First-principles data

Formula	Theory	Remark	Phonon entropy Sph (T = 300 K) [k_B per atom]	Zero-point energy (ZPE) [meV atom⁻¹]
a-(ZnO)0.56(GeO2)0.3(WO3)0.14	r²SCAN+rVV10	a learned potential made the glass	2.59	69.1
amorphous Cu58Zr42	DFT (r2SCAN)	a learned potential made the glass	4.41	27.4
Zr30Cu20Ni20Nb15Ti15 metallic glass	DFT (r2SCAN)	a learned potential made the glass	4.25	28.9
a-(SiO2)0.459(TiO2)0.365(Nb2O5)0.176	r²SCAN+rVV10	a learned potential made the glass	2.06	85.0
amorphous Ge47Sb19Se34	r²SCAN+rVV10	a learned potential made the glass	4.82	26.2
Zr54Ni21Cu17Si8 metallic glass	DFT (r2SCAN)	a learned potential made the glass	4.26	29.6
amorphous Fe59B29Sc12	DFT (r2SCAN)	a learned potential made the glass	2.80	54.1
a-Ge22S78	r²SCAN+rVV10	a learned potential made the glass	3.74	43.5
a-Ge17Sb35Se48	r²SCAN+rVV10	a learned potential made the glass	5.24	23.3
a-Hf0.6Lu0.4O0.72N0.72	r²SCAN+rVV10	a learned potential made the glass	2.71	63.3
a-In7Te24Se69	r²SCAN+rVV10	a learned potential made the glass	5.56	21.6
a-Si5C95 (at.%, 3.450 g/cc)	r²SCAN+rVV10	a learned potential made the glass; the glass is under strong stress	0.434	170
a-Sb58Te42	r²SCAN+rVV10	a learned potential made the glass	6.03	17.0
a-As17Te64Se19	r²SCAN+rVV10	a learned potential made the glass	5.88	19.1
a-Sb15Te56Se9S20	r²SCAN+rVV10	a learned potential made the glass	5.63	21.6
a-Ge18As39Te28Se15	r²SCAN+rVV10	a learned potential made the glass	5.04	25.3
a-Fe57Si11B32	DFT (r2SCAN)	a learned potential made the glass	2.57	59.0
a-As24Sb7S69	r²SCAN+rVV10	a learned potential made the glass	4.11	37.7
a-(SiO2)0.667(Al2O3)0.167(P2O5)0.167	r²SCAN+rVV10	a learned potential made the glass	1.72	103
amorphous Ta58Bi34Ti8 oxide	r²SCAN+rVV10	a learned potential made the glass	2.73	65.8
a-(Al2O3)0.638(HfO2)0.276(Lu2O3)0.086	r²SCAN+rVV10	a learned potential made the glass	1.86	83.7
a-Si0.91B0.09O1.327N0.419	r²SCAN+rVV10	a learned potential made the glass	1.52	109
amorphous Co81B14W5	DFT (r2SCAN)	a learned potential made the glass	3.28	43.8
a-(HfO2)0.718(Sc2O3)0.282	r²SCAN+rVV10	a learned potential made the glass	2.31	68.1
a-Ge23Te35Se42	r²SCAN+rVV10	a learned potential made the glass	5.30	24.3
a-Sb10Te21Se69	r²SCAN+rVV10	a learned potential made the glass	5.60	21.4
a-(Lu2O3)0.5(Ta2O5)0.5	r²SCAN+rVV10	a learned potential made the glass	2.61	66.5
a-HfO1.195N0.537	r²SCAN+rVV10	a learned potential made the glass	2.50	67.4
amorphous Si75Al25 oxynitride with 20% N	r²SCAN+rVV10	a learned potential made the glass	1.56	103
a-Al0.39Si0.31Hf0.21Zr0.09O0.829N0.651	r²SCAN+rVV10	a learned potential made the glass	1.77	89.9
a-(HfO2)0.57(TiO2)0.23(MgO)0.2	r²SCAN+rVV10	a learned potential made the glass	2.29	70.3
amorphous C72Si28 at 2.176 g/cm³	r²SCAN+rVV10	a learned potential made the glass	1.20	126